Compound	Space group	System	Theory	Remark	Result
TaNi$_{7}$	Fm$\bar{3}$m, no. 225	in the CrNi$_{7}$ lattice	PBEsol+DMFT	-	maximum long-time d-shell magnetic moment in the paramagnetic phase 0.307 μ_B; largest instantaneous d-electron local moment 1.052 μ_B; QP mass enhancement 1.650
YRhP	I4$_{1}$md, no. 109	-	PBEsol+DMFT	-	maximum long-time d-shell magnetic moment in the paramagnetic phase 0.026 μ_B; largest instantaneous d-electron local moment 1.160 μ_B; QP mass enhancement 1.038
Ru$_{7}$Ag	Fmm2, no. 42	in the Co$_{7}$Ag lattice	PBEsol+DMFT	-	maximum long-time d-shell magnetic moment in the paramagnetic phase 0.092 μ_B; largest instantaneous d-electron local moment 1.526 μ_B; QP mass enhancement 1.147
Fe$_{3}$Co	Cmmm, no. 65	-	PBEsol+DMFT	-	maximum long-time d-shell magnetic moment in the paramagnetic phase 1.830 μ_B; largest instantaneous d-electron local moment 2.369 μ_B
Ni$_{2}$Co$_{7}$	Immm, no. 71	(100) in-plane biaxial strain of -1%	PBEsol+DMFT	-	maximum long-time d-shell magnetic moment in the paramagnetic phase 0.813 μ_B; largest instantaneous d-electron local moment 1.617 μ_B; QP mass enhancement 2.108
α-Fe2O3	R-3c	+3.38% shear strain between [11-20] and [0001]	PBEsol+DMFT	-	maximum long-time d-shell magnetic moment in the paramagnetic phase 4.714 μ_B; largest instantaneous d-electron local moment 4.740 μ_B
Pt3PdNi4	Pmm2	-	PBEsol+DMFT	-	maximum long-time d-shell magnetic moment in the paramagnetic phase 0.404 μ_B; largest instantaneous d-electron local moment 1.059 μ_B; QP mass enhancement 1.899
NiSiP$_{2}$	P$\bar{4}$m2, no. 115	(001) in-plane biaxial strain of -0.5%	PBEsol+DMFT	-	maximum long-time d-shell magnetic moment in the paramagnetic phase 0.078 μ_B; largest instantaneous d-electron local moment 1.017 μ_B; QP mass enhancement 1.227
HfNiGe	P$\bar{6}$m2, no. 187	-	PBEsol+DMFT	-	maximum long-time d-shell magnetic moment in the paramagnetic phase 0.050 μ_B; largest instantaneous d-electron local moment 1.003 μ_B; QP mass enhancement 1.122
CrP$_{2}$Se$_{6}$	R3, no. 146	-	PBEsol+DMFT	-	maximum long-time d-shell magnetic moment in the paramagnetic phase 2.935 μ_B; largest instantaneous d-electron local moment 3.243 μ_B
Pt5Ni4Cu	P4/mmm	(110) surface, 3.8 Å film	PBEsol+DMFT	-	maximum long-time d-shell magnetic moment in the paramagnetic phase 0.636 μ_B; largest instantaneous d-electron local moment 1.081 μ_B; QP mass enhancement 1.934
Ni$_{3}$AuO	Pm$\bar{3}$m, no. 221	-	PBEsol+DMFT	-	maximum long-time d-shell magnetic moment in the paramagnetic phase 0.323 μ_B; largest instantaneous d-electron local moment 1.040 μ_B; QP mass enhancement 2.160
MnIr$_{2}$Al$_{3}$	P4/mmm, no. 123	biaxially strained by -3.6% in the (110) plane, cell otherwise fixed	PBEsol+DMFT	-	maximum long-time d-shell magnetic moment in the paramagnetic phase 1.290 μ_B; largest instantaneous d-electron local moment 2.168 μ_B; QP mass enhancement 2.453
YMnC	P42/mmc	-	PBEsol+DMFT	not the ground state	maximum long-time d-shell magnetic moment in the paramagnetic phase 2.996 μ_B; largest instantaneous d-electron local moment 3.272 μ_B
WV$_{2}$S$_{4}$Se$_{2}$	P$\bar{6}$m2, no. 187	-	PBEsol+DMFT	-	maximum long-time d-shell magnetic moment in the paramagnetic phase 0.509 μ_B; largest instantaneous d-electron local moment 1.817 μ_B; QP mass enhancement 1.478
Zr$_{2}$CoAs$_{4}$	P$\bar{4}$m2, no. 115	-	PBEsol+DMFT	-	maximum long-time d-shell magnetic moment in the paramagnetic phase 0.183 μ_B; largest instantaneous d-electron local moment 1.340 μ_B; QP mass enhancement 1.136
CsCl-type RuSi	Pm$\bar{3}$m, no. 221	-	PBEsol+DMFT	-	maximum long-time d-shell magnetic moment in the paramagnetic phase 0.000 μ_B; largest instantaneous d-electron local moment 1.397 μ_B; QP mass enhancement 1.059
MnGa$_{2}$S$_{2}$O$_{2}$	C2, no. 5	-	PBEsol+DMFT	not the ground state	maximum long-time d-shell magnetic moment in the paramagnetic phase 4.829 μ_B; largest instantaneous d-electron local moment 4.847 μ_B